Computed values

With r²SCAN, we obtain for Mn4AuGaN2 (space group P-6m2, hexagonal) a quadrupole coupling size (N) of 0.253 MHz and a highest NQR line (N) of 0.217 MHz.